ScMnSi [P4/nmm] by DFT (r2SCAN) => bulk modulus 94 GPa